Simulation summary

According to vdW-DF2, Ag3AlGa2O6 (No. 12) has a cell volume V of 314.8 Å³ and a number of atoms in the cell of 24. At the r²SCAN level, CuCd2InSe4 (Cm) shows a volume of the unit cell of 426.7 Å³ and a number of formula units Z of 2. According to r2SCAN+SOC, ordered Rb0.5Cs0.5Br (No. 166) has a unit cell volume (hexagonal axes, 12 atoms) of 541.1 Å³. According to HSE06+D3(BJ), TaI3Br (No. 12) has a unit-cell volume (Z = 4) of 643.0 Å³.